{"compound": "monoclinic AlC4N2H4Br3", "space_group": "No. 15", "method": "r²SCAN+rVV10", "mean Bader basin volume (Al) [Å³]": 4.7, "mean Bader basin volume (C) [Å³]": 9.6, "mean Bader basin volume (N) [Å³]": 13.1, "mean Bader basin volume (H) [Å³]": 5.4, "mean Bader basin volume (Br) [Å³]": 39.7}
{"compound": "orthorhombic O7 Os1 Sm3", "space_group": "No. 63", "method": "r2SCAN", "mean Bader basin volume (Sm) [Å³]": 15.2, "mean Bader basin volume (Os) [Å³]": 10.7, "mean Bader basin volume (O) [Å³]": 13.2}
{"compound": "orthorhombic Ba2 Ge1 Se1", "space_group": "No. 63", "method": "r²SCAN+rVV10", "mean Bader basin volume (Ba) [Å³]": 30.1, "mean Bader basin volume (Ge) [Å³]": 36.5, "mean Bader basin volume (Se) [Å³]": 43.0}
{"compound": "W2Co3Ir3", "space_group": "Pm", "method": "r2SCAN", "mean Bader basin volume (W) [Å³]": 12.7, "mean Bader basin volume (Co) [Å³]": 10.4, "mean Bader basin volume (Ir) [Å³]": 16.4}
{"compound": "orthorhombic Co3 P2 Pr1", "space_group": "No. 59", "method": "r2SCAN", "mean Bader basin volume (Pr) [Å³]": 17.5, "mean Bader basin volume (Co) [Å³]": 11.5, "mean Bader basin volume (P) [Å³]": 15.6}
{"compound": "tetragonal Pt8 Zn1", "space_group": "No. 139", "method": "r2SCAN", "mean Bader basin volume (Pt) [Å³]": 15.7, "mean Bader basin volume (Zn) [Å³]": 9.5}
{"compound": "monoclinic Ba1 K2 O6 Pu1", "space_group": "No. 14", "method": "r2SCAN", "mean Bader basin volume (K) [Å³]": 19.6, "mean Bader basin volume (Ba) [Å³]": 24.8, "mean Bader basin volume (Pu) [Å³]": 12.4, "mean Bader basin volume (O) [Å³]": 16.8}
{"compound": "Na2PtCl2F4", "space_group": "C2/m", "method": "r2SCAN", "mean Bader basin volume (Na) [Å³]": 9.5, "mean Bader basin volume (Pt) [Å³]": 13.0, "mean Bader basin volume (Cl) [Å³]": 32.3, "mean Bader basin volume (F) [Å³]": 15.6}
{"compound": "trigonal I1 Na1 O6 V1", "space_group": "No. 149", "method": "r2SCAN", "mean Bader basin volume (Na) [Å³]": 9.0, "mean Bader basin volume (V) [Å³]": 6.9, "mean Bader basin volume (I) [Å³]": 8.8, "mean Bader basin volume (O) [Å³]": 15.1}
{"compound": "SrIrCuSi2", "space_group": "I-4m2", "method": "r2SCAN", "mean Bader basin volume (Sr) [Å³]": 16.9, "mean Bader basin volume (Ir) [Å³]": 24.5, "mean Bader basin volume (Cu) [Å³]": 14.0, "mean Bader basin volume (Si) [Å³]": 16.4}
{"compound": "KErS2", "space_group": "R-3m", "method": "r²SCAN+rVV10", "mean Bader basin volume (K) [Å³]": 20.4, "mean Bader basin volume (Er) [Å³]": 14.8, "mean Bader basin volume (S) [Å³]": 32.1}
{"compound": "K3Ag2NiBr9", "space_group": "P21/m", "method": "r²SCAN+U+rVV10", "mean Bader basin volume (K) [Å³]": 23.0, "mean Bader basin volume (Ag) [Å³]": 17.1, "mean Bader basin volume (Ni) [Å³]": 11.0, "mean Bader basin volume (Br) [Å³]": 34.7}
{"compound": "Ni4AlSi3", "space_group": "R3", "method": "r2SCAN", "mean Bader basin volume (Ni) [Å³]": 12.4, "mean Bader basin volume (Al) [Å³]": 4.7, "mean Bader basin volume (Si) [Å³]": 11.9}
{"compound": "La7CoBr12", "space_group": "R-3", "method": "r²SCAN+rVV10", "mean Bader basin volume (La) [Å³]": 24.2, "mean Bader basin volume (Co) [Å³]": 29.4, "mean Bader basin volume (Br) [Å³]": 39.8}
{"compound": "trigonal As2 Cu2 Li1 Lu1", "space_group": "No. 164", "method": "r2SCAN", "mean Bader basin volume (Li) [Å³]": 3.3, "mean Bader basin volume (Lu) [Å³]": 14.6, "mean Bader basin volume (Cu) [Å³]": 14.5, "mean Bader basin volume (As) [Å³]": 24.3}
{"compound": "SrLa2Au3", "space_group": "P4/mmm", "method": "r2SCAN", "mean Bader basin volume (Sr) [Å³]": 20.4, "mean Bader basin volume (La) [Å³]": 22.4, "mean Bader basin volume (Au) [Å³]": 32.9}
{"compound": "hexagonal Cl9 Cs3 Ti2", "space_group": "No. 194", "method": "r²SCAN+U+rVV10", "mean Bader basin volume (Cs) [Å³]": 35.9, "mean Bader basin volume (Ti) [Å³]": 9.4, "mean Bader basin volume (Cl) [Å³]": 30.7}
{"compound": "Pt3IrO8", "space_group": "P63mc", "method": "r2SCAN", "mean Bader basin volume (Pt) [Å³]": 12.8, "mean Bader basin volume (Ir) [Å³]": 13.0, "mean Bader basin volume (O) [Å³]": 11.5}
{"compound": "Au3Zn13", "space_group": "Amm2", "method": "r2SCAN", "mean Bader basin volume (Au) [Å³]": 20.5, "mean Bader basin volume (Zn) [Å³]": 13.4}
{"compound": "monoclinic Cr1 Pd8 V2", "space_group": "No. 12", "method": "r2SCAN", "mean Bader basin volume (V) [Å³]": 10.1, "mean Bader basin volume (Cr) [Å³]": 10.9, "mean Bader basin volume (Pd) [Å³]": 16.3}
{"compound": "monoclinic Mg1 Rb1 Te3 Y1", "space_group": "No. 11", "method": "r²SCAN+rVV10", "mean Bader basin volume (Rb) [Å³]": 29.8, "mean Bader basin volume (Y) [Å³]": 16.7, "mean Bader basin volume (Mg) [Å³]": 7.0, "mean Bader basin volume (Te) [Å³]": 53.3}
{"compound": "CuCrRhSe4", "space_group": "Imma", "method": "r2SCAN", "mean Bader basin volume (Cu) [Å³]": 14.9, "mean Bader basin volume (Cr) [Å³]": 10.5, "mean Bader basin volume (Rh) [Å³]": 15.4, "mean Bader basin volume (Se) [Å³]": 24.2}
{"compound": "monoclinic Ni2 Pd6 Ti1", "space_group": "No. 12", "method": "r2SCAN", "mean Bader basin volume (Ti) [Å³]": 9.2, "mean Bader basin volume (Ni) [Å³]": 11.7, "mean Bader basin volume (Pd) [Å³]": 15.6}
{"compound": "monoclinic ordered Ba0.5Sr2.5Bi2", "space_group": "No. 12", "method": "r²SCAN+rVV10", "mean Bader basin volume (Ba) [Å³]": 31.9, "mean Bader basin volume (Sr) [Å³]": 24.2, "mean Bader basin volume (Bi) [Å³]": 65.0}
{"compound": "tetragonal Fe2 Nb3", "space_group": "No. 123", "method": "r2SCAN", "mean Bader basin volume (Nb) [Å³]": 15.7, "mean Bader basin volume (Fe) [Å³]": 14.9}
{"compound": "Cu3Au4Al", "space_group": "I4/mmm", "method": "r2SCAN", "mean Bader basin volume (Cu) [Å³]": 11.0, "mean Bader basin volume (Au) [Å³]": 19.8, "mean Bader basin volume (Al) [Å³]": 6.2}
{"compound": "monoclinic In3 Mg3 Rh1", "space_group": "No. 12", "method": "r2SCAN", "mean Bader basin volume (Mg) [Å³]": 7.6, "mean Bader basin volume (Rh) [Å³]": 29.5, "mean Bader basin volume (In) [Å³]": 31.6}
{"compound": "hexagonal Ge2 La1 Y1 Zn2", "space_group": "No. 194", "method": "r2SCAN", "mean Bader basin volume (La) [Å³]": 23.3, "mean Bader basin volume (Y) [Å³]": 16.0, "mean Bader basin volume (Zn) [Å³]": 18.3, "mean Bader basin volume (Ge) [Å³]": 26.7}
{"compound": "Co2O(PO4)", "space_group": "C2/c", "method": "r²SCAN+U", "mean Bader basin volume (Co) [Å³]": 8.4, "mean Bader basin volume (P) [Å³]": 2.8, "mean Bader basin volume (O) [Å³]": 13.4}
{"compound": "Au6Sn12Ge", "space_group": "R-3", "method": "r2SCAN", "mean Bader basin volume (Au) [Å³]": 27.4, "mean Bader basin volume (Sn) [Å³]": 26.0, "mean Bader basin volume (Ge) [Å³]": 24.8}
{"compound": "Mn9Fe4Ga11", "space_group": "Cmmm", "method": "r2SCAN", "mean Bader basin volume (Mn) [Å³]": 12.7, "mean Bader basin volume (Fe) [Å³]": 13.3, "mean Bader basin volume (Ga) [Å³]": 15.3}
{"compound": "triclinic C11H12N4O7S", "space_group": "No. 1", "method": "r²SCAN+rVV10", "mean Bader basin volume (C) [Å³]": 8.9, "mean Bader basin volume (H) [Å³]": 5.2, "mean Bader basin volume (O) [Å³]": 16.5, "mean Bader basin volume (N) [Å³]": 10.1, "mean Bader basin volume (S) [Å³]": 7.1}